Simulation summary

TiW3 [P4/mmm, No. 123], neutral missing Ti atom, Ti-rich chemical potentials | r2SCAN | unrelaxed formation energy 4.42 eV | change of net moment 0.0 μB
Sr3(BO3)P [P63/mmc], neutral B vacancy, B-rich | r2SCAN | unrelaxed formation energy 10.54 eV | change of net moment 3 μB
Sr6HfO8 [Fm-3m, No. 225], neutral missing O atom, 24e site (0.21, 0, 0), under O-rich conditions | r2SCAN | unrelaxed formation energy 6.99 eV | change of net moment 0.0 μB
Ti3Sn2O10 [Cmm2, No. 35], neutral missing O atom, 4e site (0, 0.19, 0.9), under O-rich conditions | r2SCAN | unrelaxed formation energy 5.01 eV | change of net moment 0.0 μB
LaPd5 [P6/mmm, No. 191], neutral missing Pd atom, Wyckoff position 2c at (1/3, 2/3, 0), Pd-rich limit | r2SCAN | unrelaxed formation energy 1.14 eV | change of net moment 0.0 μB
YNiAl4Ge2 [R-3m, No. 166], neutral missing Ni atom, Ni-rich chemical potentials | r2SCAN | unrelaxed formation energy 2.98 eV | change of net moment 0.0 μB
Y2Ge5 [Pmmn, No. 59], neutral missing Y atom, 2b lattice site, (x, y, z) = (0.25, 0.75, 0.69), Y-rich chemical potential limit | r2SCAN | unrelaxed formation energy 4.51 eV
Cr2As [P4/nmm, No. 129], neutral missing As atom, As-rich chemical potentials | r2SCAN (remark: ends as Cr on As's site beside a vacancy of Cr) | unrelaxed formation energy 2.94 eV | change of net moment 0.0 μB
Cd3ZnSe4 [P-43m], neutral Zn vacancy, Zn-rich | r²SCAN+rVV10 | unrelaxed formation energy 4.05 eV | change of net moment 0.0 μB
Zn4OS3 [P-43m], neutral S vacancy, S-rich | r2SCAN | unrelaxed formation energy 4.19 eV | change of net moment 0.0 μB
HgBeTe2 [I-42d, No. 122], neutral missing Be atom, Be-rich chemical potentials | r²SCAN+rVV10 | unrelaxed formation energy 2.17 eV | change of net moment 0.0 μB
Ti4SiC2 [Cmcm, No. 63], neutral missing Ti atom, Ti-rich chemical potential, lattice site 4c, frac. coords. [0, 0.42, 0.25] | r2SCAN | unrelaxed formation energy 4.29 eV
RbBe2(BO3)F2 [R-3c, No. 167], neutral missing Be atom, Be-rich chemical potentials | r2SCAN | unrelaxed formation energy 11.43 eV | change of net moment 2 μB
Cu2HgSnTe4 [I-42m], neutral Sn vacancy, Sn-rich | r²SCAN+rVV10 | unrelaxed formation energy 2.55 eV
Sr(SCN)2 [C2/c, No. 15], neutral missing S atom, S-rich chemical potentials | r2SCAN | unrelaxed formation energy 1.57 eV | change of net moment 0.0 μB
CrAu4 [I4/m, No. 87], neutral missing Au atom, Au-rich chemical potentials | r2SCAN | unrelaxed formation energy 0.93 eV | change of net moment 0.0 μB
ordered NiGe0.75Si0.25 [P21/m, No. 11], neutral missing Ge atom, 2e site (0.31, 0.25, 0.96), under Ge-rich conditions | r2SCAN | unrelaxed formation energy 1.80 eV | change of net moment 0.0 μB
ordered Sc0.25Al0.75N [Cm, No. 8], neutral missing N atom, under N-rich growth conditions, 2a site at x = 0.56, y = 0, z = 0.25 | r2SCAN | unrelaxed formation energy 4.90 eV | change of net moment 1 μB
half-Heusler ScPtSb, neutral missing Sb atom, Sb-rich chemical potentials | r2SCAN (remark: ends as Pt on Sb's site beside a vacancy of Pt) | unrelaxed formation energy 4.79 eV | change of net moment 0.9 μB
LaPtGa [Pnma, No. 62], neutral missing Ga atom, Ga-rich chemical potentials | r2SCAN | unrelaxed formation energy 1.99 eV | change of net moment 0.0 μB
HfZr4N4 [I4/m, No. 87], neutral missing Hf atom, Hf-rich chemical potentials | r2SCAN | unrelaxed formation energy 3.26 eV | change of net moment 0.0 μB
monoclinic LaTaO4 [P21/c], neutral Ta vacancy, Ta-rich | r2SCAN | unrelaxed formation energy 20.15 eV | change of net moment 1 μB
BeP2 [P41212, No. 92], neutral missing Be atom, Be-rich chemical potentials | r2SCAN | unrelaxed formation energy 3.83 eV | change of net moment 2 μB